DFT results

* strontium dialuminate (001) on a Th3Sb4 (110) substrate: r2SCAN+rVV10 shortest nearest-neighbor distance across the interface 2.16 Å, interfacial dipole -0.722 eV
* CaAl2SiS6 (P1): r2SCAN incompressibility 22 GPa
* La2C2S (C2/c, #15): r2SCAN formation energy -1.20 eV/atom
* Cu4PdZr (F-43m, #216): r2SCAN dip position in the reflection spectrum 450 nm, minimum reflectance of the dip 49 %
* rock-salt MgS (Fm-3m): r2SCAN B/G 1.39, longitudinal speed of sound 7.67 km/s, v_t 4.65 km/s, mean acoustic wave velocity 5.14 km/s, Debye temperature T_D 588 K, minimum lattice thermal conductivity 1.4 W/(m K)
* KMg3AlSi3O12H2 (P1, #1): r2SCAN, of the electrons alone, at long wavelengths birefringence 0.038, refractive index (RI) 1.573; vs observed: KMg3AlSi3O12H2 (phlogopite, C2/m): refractive index 1.6 (at 589 nm); KMg3AlSi3O12H2 (phlogopite, C2/m): size of the birefringence 0.03
* Pn-3m SiC2N4(110) on Cc Cu2GeSe3(010): r2SCAN+rVV10 with HSE06 band edges valence band discontinuity ΔE_v (positive if higher in SiC2N4) -2.29 eV, conduction band discontinuity ΔE_c (positive if higher in SiC2N4) 2.79 eV
* Cu2MgSnTe4 (Pmn21): r2SCAN+rVV10 number of electrons in occupied 3d states per Cu atom 9.8, centre of gravity of the occupied Cu 3d states with respect to the top of the valence band -2.25 eV, number of electrons in occupied 5s states per Sn atom 1.4, centre of gravity of the occupied Sn 5s states with respect to the top of the valence band -8.40 eV, number of electrons in occupied 5p states per Sn atom 2.2, number of electrons in occupied 5s states per Te atom 1.8
* Gd2Zn6Ge3 (P-62m), (10-10) surface, ending in Ge over Gd: r2SCAN mean tensile surface stress (τ_11 + τ_22)/2 -0.1 N/m
* Mo3Ta3N4 (P4mm, #99): r2SCAN electronic density of states at the Fermi level N(E_F) 0.30 per eV per atom
* AgZrO(AsO4) (C2/c): r2SCAN ΔE_hull 27 meV/atom, energy of cohesion 5.23 eV/atom, mass density 5.24 g/cc
* KTl2SbI6 (R3): r2SCAN+rVV10 computed smallest same-k valence-to-conduction gap with SOC 2.29 eV
* CuNi4Co2 (R-3m, #166): r2SCAN net spin moment 0.93 μ_B/atom
* VTaO4 (Cmmm, #65): r2SCAN+U magnitude of e²qQ/h at the V site 10.4 MHz, highest nuclear quadrupole resonance frequency of vanadium 2.22 MHz
* Sc3AsTe2 (C2/m, #12): r2SCAN formation energy -1.44 eV/atom
* Pd2Ni2TiHf2As4 (Pm, #6): r2SCAN number of electrons in occupied 5d states per Hf atom 3.1, centroid of the occupied Hf 5d PDOS (E_F = 0) -3.24 eV, number of electrons in occupied 3d states per Ti atom 2.9, centroid of the occupied Ti 3d PDOS (E_F = 0) -2.36 eV, number of electrons in occupied 3d states per Ni atom 8.9, centroid of the occupied Ni 3d PDOS (E_F = 0) -2.29 eV